Simulation summary

cubic lanthanum oxide, (110)-oriented surface by DFT (r2SCAN) → surface energy 0.92 J/m²
ZrP2S6 (space group P42/m), self-trapped electron by DFT (r2SCAN) (remark: no self-trapped carrier was found) → trapping energy 0.00 eV
Ba5Mg4Ga (space group P4/mmm) by DFT (r2SCAN) → bulk modulus 18 GPa
monoclinic PbHg2ZnF8 (space group P2/m, No. 10) by r²SCAN+SOC → r2SCAN gap with the coupling 2.57 eV
tetragonal Ta2FePd (space group P4/mmm, No. 123) by DFT (r2SCAN) → bulk modulus 208 GPa
SiSn (space group I-4), -1.6% biaxial strain in the (001) plane by DFT (r2SCAN) → volume 26.3 Å³ per atom
monoclinic Ga2Al4N3P3 (space group Cm, No. 8), +2% equibiaxial strain in (100) by DFT (r2SCAN) → energy relative to the unstrained cell 9.379 meV/atom, mean in-plane stress, positive in tension 4.948 GPa
Hg5S3Se2 (space group Cm), +0.8% uniaxial strain along [010] by DFT (PBEsol) → volume 26.8 Å³ per atom
hexagonal ScCu3Al2 (space group P6_3/mmc, No. 194) by DFT (r2SCAN) → absorption of a small sphere in water (400 to 700 nm) 16 μm²/μm³, absorption of a small sphere in water (700 to 1350 nm) 4.8 μm²/μm³
orthorhombic LaCoGa4 (space group Pmma, No. 51) by DFT (r2SCAN) → mean interband ε2 from 800 to 2500 nm 34
CuZnF4 (space group I-4) by hybrid DFT (HSE06) → sizes of the largest moments within atomic spheres (Cu) 0.80 μB
monoclinic K2Sr3Si3O10 (space group C2/c, No. 15) by r²SCAN shifted to the HSE06 gap → refractive index at long wavelengths 1.65, electronic permittivity 2.71, refractive index at 589 nm 1.66, birefringence at long wavelengths 0.003, birefringence at 589 nm 0.003, Abbe number 66